First-principles data

orthorhombic Mg3Pt3Zn2 [Immm, orthorhombic] was studied in r2SCAN, where its elastic stiffness C11 equals 162 GPa, its elastic stiffness C12 equals 105 GPa, its elastic stiffness C13 equals 113 GPa, its elastic stiffness C22 equals 181 GPa, its elastic stiffness C23 equals 90.5 GPa and its elastic stiffness C33 equals 180 GPa. tetragonal AuCa2Sr [P4/mmm, tetragonal] was studied in r2SCAN+SOC, where its density of electronic states g(E) within roughly 0.4 eV on either side of the Fermi level equals 0.838 states/eV per atom. Within r2SCAN+rVV10, the HfSiS–1L-phosphorene interface is found to have an unrelaxed separation energy per unit area of 0.306 J m⁻², an interfacial spacing of 3.345 Å, a work function Φ of the contact of 4.747 eV and a vacuum level with the sheet relative to that without it of -0.020 eV. Within r2SCAN with HSE06 band edges, N(Ge) in monoclinic GeMgN2 [Cm, monoclinic] (lattice site 2a (0.5 0 0.51), host decomposition products as atomic reservoirs) is found to have a formation energy with the Fermi level at midgap of 6.23 eV. Within PBEsol, neutral V(Ga) in tetragonal GaSbZr4 [P4/mcc, tetragonal] (24-atom cell, μi = μi(pure element)) is found to have a defect formation energy of 3.13 eV. Holes in the valence band of triclinic NaBrO2·3H2O [P-1, triclinic] was studied in HSE06 with spin–orbit coupling (remark: The holes are so heavy that they may hop rather than move in bands, which the calculation assumes), where its thermoelectric power (TEP) at 600 K with doping of 1e+18 per cubic centimetre equals 739 μV/K, its thermoelectric power (TEP) at 600 K with doping of 1e+19 per cubic centimetre equals 540 μV/K, its thermoelectric power (TEP) at 600 K with doping of 1e+20 per cubic centimetre equals 342 μV/K and its thermoelectric power (TEP) at 600 K with doping of 1e+21 per cubic centimetre equals 143 μV/K. orthorhombic Cd4OS3 [Pmn21, orthorhombic] was studied in HSE06, where its calculated min. direct gap equals 1.77 eV and its calculated band gap with SOC equals 1.77 eV. tetragonal Hf2Rh3Sc [P4/mmm, tetragonal] was studied in r2SCAN, where its L* value equals 69, its CIE a* equals 12, its CIELAB b* (+ yellow, − blue) equals 10 and its metric chroma C*ab equals 16. orthorhombic FeMnPt4Ti2 [Cmmm, orthorhombic] was studied in PBEsol, where its bulk modulus B0 equals 222 GPa. CoNi4Pt3 [C2/m] was studied in r2SCAN, where its saturation magnetic polarisation Js equals 0.70 T and its spin polarisation P(EF) equals -58 %. tetragonal Au2CaMgSn [I-4m2, tetragonal] was studied in PBEsol, where its density of electronic states g(E) within roughly 0.2 eV on either side of the Fermi level equals 0.538 states/eV per atom, its shear modulus (VRH average) equals 13.38 GPa, its isotropic Young's modulus in the Voigt–Reuss–Hill (VRH) scheme equals 37.75 GPa, its C11 equals 72.43 GPa, its C12 equals 65.79 GPa and its C13 equals 65.19 GPa. tetragonal As2Ni4Sc [P42/mnm, tetragonal] was studied in HSE06, where its calculated bandgap equals 0.00 eV. monoclinic NiP2Se7 [C2/m, monoclinic] was studied in r2SCAN+rVV10, where its highest magnetic moment on any atom equals 1.32 μB, its saturation magnetic polarisation Js equals 0.00 T and its ferromagnetic stabilization energy relative to the lowest competing magnetic order equals -59 meV per magnetic atom. Within HSE06, Ba7SiO4(BO3)3Br [P63mc] is found to have a calculated min. direct gap of 6.02 eV and a calculated band gap with SOC of 6.01 eV. orthorhombic Ba2Cl5Rb [Immm, orthorhombic] was studied in r2SCAN+rVV10, where its energy above the ground-state hull equals 93 meV atom⁻¹, its energy of cohesion equals 4.23 eV/atom and its density equals 3.29 g/cc. Within r2SCAN+U, the alpha-MoNiO4 (001) surface (terminated by O (out of 3 O) over Mo, from the bulk band edges) is found to have an E_vac − E_VBM of 8.17 eV.